C7H7BrO (P21) by r2SCAN+rVV10 => hull distance 193 meV atom⁻¹, cohesive energy (E_coh) 4.81 eV atom⁻¹, ρ 1.85 g cm⁻³
monoclinic Cl4CsCuTl (P2_1/m) by r2SCAN+rVV10 => hull distance 35 meV atom⁻¹, cohesive energy (E_coh) 3.16 eV atom⁻¹, ρ 4.44 g cm⁻³, formation enthalpy with spin-orbit coupling -1.343 eV atom⁻¹
argyrodite Cu7PS6 (P2_13) by r2SCAN meta-GGA => hull distance 46 meV atom⁻¹, cohesive energy (E_coh) 3.72 eV atom⁻¹, ρ 4.99 g cm⁻³
monoclinic CuMgS3Sc (P2_1/m) by r2SCAN meta-GGA => hull distance 109 meV atom⁻¹, cohesive energy (E_coh) 4.53 eV atom⁻¹, ρ 3.54 g cm⁻³
NaPbAcCl6 (P42nm) by r2SCAN+rVV10 => hull distance 109 meV atom⁻¹, cohesive energy (E_coh) 3.94 eV atom⁻¹, ρ 3.87 g cm⁻³, formation enthalpy with spin-orbit coupling -2.135 eV atom⁻¹
tetragonal Mg15O16Zn (P4/mmm) by r2SCAN meta-GGA => hull distance 6 meV atom⁻¹, cohesive energy (E_coh) 5.15 eV atom⁻¹, ρ 3.82 g cm⁻³
monoclinic Cl8K2Pu3 (C2/m) by r2SCAN+rVV10 => hull distance 65 meV atom⁻¹, cohesive energy (E_coh) 4.06 eV atom⁻¹, ρ 4.60 g cm⁻³, formation enthalpy with spin-orbit coupling -2.208 eV atom⁻¹
Na3Li3Ti2F12 (P-1) by r2SCAN+U => hull distance 0.0 meV atom⁻¹, ρ 2.89 g cm⁻³; vs lab value: Na3Li3Ti2F12 (garnet, Ia-3d): density = 2.88 g/cm³ (powder, experimental density, not X-ray)
cotunnite-type calcium dihydride by r2SCAN meta-GGA => hull distance 0.0 meV atom⁻¹, cohesive energy (E_coh) 2.92 eV atom⁻¹, ρ 1.98 g cm⁻³; vs lab value: cohesive energy = 2.75 eV per atom, density = 1.9 g/cm³ (orthorhombic, calculated from unit cell)
orthorhombic Cl3SrTl (Cmcm) by r2SCAN+rVV10 => hull distance 44 meV atom⁻¹, cohesive energy (E_coh) 3.86 eV atom⁻¹, ρ 4.38 g cm⁻³, formation enthalpy with spin-orbit coupling -2.171 eV atom⁻¹
triclinic C11H12OS2 (P-1) by r2SCAN+rVV10 => hull distance 158 meV atom⁻¹, cohesive energy (E_coh) 4.77 eV atom⁻¹, ρ 1.50 g cm⁻³
Na2LiSc3Se6 (C2/m) by r2SCAN meta-GGA => hull distance 8 meV atom⁻¹, cohesive energy (E_coh) 4.41 eV atom⁻¹, ρ 4.11 g cm⁻³
B-type aluminium metaphosphate by r2SCAN meta-GGA => hull distance 0.0 meV atom⁻¹, cohesive energy (E_coh) 5.58 eV atom⁻¹, ρ 2.39 g cm⁻³; vs lab value: AlP3O9 (cubic, I-43d): density = 2.73 g/cm³ (calculated from lattice parameter, X-ray)
monoclinic DyNd2Te6Tl3 (C2/m) by r2SCAN+rVV10 (remark: 4f levels left out) => hull distance 2 meV atom⁻¹, ρ 7.19 g cm⁻³, formation enthalpy with spin-orbit coupling -1.208 eV atom⁻¹
HTB-iron trifluoride by r2SCAN+U => hull distance 16 meV atom⁻¹, ρ 3.15 g cm⁻³; vs lab value: FeF3 (R-3c): density = 3.52 g/cm³ (293 K)
β-K2SO4-type rubidium zinc bromide by r2SCAN+rVV10 => hull distance 0.0 meV atom⁻¹, cohesive energy (E_coh) 2.95 eV atom⁻¹, ρ 3.87 g cm⁻³